Formula	Symmetry	Theory	Remark	Result
CuSe2O5	C2/c, monoclinic	SevenNet-0+D3(BJ) (machine-learned potential)	not the ground state	unit cell volume 431.8 Å³; number of formula units Z 4
AuScO2	R-3m, rhombohedral	r2SCAN meta-GGA	-	conventional cell volume (hexagonal axes, Z = 3) 165.6 Å³
Cs2ScVF6	I4/mmm, tetragonal	r²SCAN+U	-	unit-cell volume (20 atoms) 378.4 Å³
AlPSSe3	P1, triclinic	MACE-MPA-0+D3(BJ) (machine-learned potential)	-	volume of the unit cell (6 atoms) 147.0 Å³
Co5NiS8	F-43m, cubic	r2SCAN meta-GGA	-	unit cell volume (Z = 4) 798.1 Å³; volume per atom 14.25 Å³
Bi2SSe2	C2/m	AM05	-	cell volume 604.4 Å³; number of formula units Z 4; volume per atom 30.22 Å³
SrPt2B2C	I4/mmm, tetragonal	r2SCAN meta-GGA	-	unit cell volume (Z = 2) 161.4 Å³
Sc2Au2CuAg	I4/mmm, tetragonal	PET-MAD-S 1.6 (machine-learned potential)	-	unit cell volume (Z = 4) 423.9 Å³
Rb3CePr2Se6	C2/m	r²SCAN+rVV10	-	cell volume V (Z = 2) 787.4 Å³
ScPt5In2	I4/mmm, tetragonal	DFT (PBEsol)	-	volume of the unit cell (Z = 2) 262.1 Å³
CsRbC2N2	Pmm2	HSE06 hybrid DFT	-	unit-cell volume 177.8 Å³; number of atoms in the cell 6
InAl4SbAs4	R3m, rhombohedral	vdW-DF3-opt1	-	conventional cell volume (hexagonal axes) 758.2 Å³; number of atoms in the cell 30
V4AuSiC2	P-6m2, hexagonal	DFT (PBEsol)	-	cell volume V 92.83 Å³; number of atoms in the cell 8
β-Ca3N2	-	r²SCAN+rVV10	-	unit cell volume (hexagonal axes) 538.2 Å³; number of atoms in the cell 30
CoMnMoO6	P4_2nm, tetragonal	r²SCAN+rVV10	-	cell volume V (Z = 2) 180.0 Å³; volume per atom 10.00 Å³
face-centered cubic Ag	-	r2SCAN meta-GGA	-	unit cell volume 69.26 Å³; number of atoms in the cell 4
CsDyW2O8	C2/c	r²SCAN+rVV10	-	volume of the conventional unit cell (48 atoms) 648.5 Å³; volume per atom 13.51 Å³
Y5CSe4	I4/m, tetragonal	r2SCAN meta-GGA	-	unit cell volume (20 atoms) 452.2 Å³; volume per atom 22.61 Å³
Co3AgPd2Sb6	R-3, rhombohedral	r2SCAN meta-GGA	-	volume of the unit cell (hexagonal axes) 680.7 Å³; number of formula units Z 3
Ba3SrNb2O9	P6_3/m, hexagonal	r2SCAN meta-GGA	-	conventional cell volume 495.6 Å³; number of formula units Z 2; volume per atom 16.52 Å³
TiIrRhGa	F-43m, cubic	DFT-LDA	-	volume of the unit cell (16 atoms) 221.3 Å³
Pd8Au2Te	C2/m, monoclinic	r2SCAN meta-GGA	-	cell volume 350.3 Å³; number of formula units Z 2
Pt5Au	P4/mmm, tetragonal	OFR2	-	unit cell volume 92.66 Å³; number of atoms in the cell 6; volume per atom 15.44 Å³
HfTaW2Mo4	P4/mmm, tetragonal	PET-MAD-S 1.6 (machine-learned potential)	-	volume of the unit cell 132.3 Å³; number of atoms in the cell 8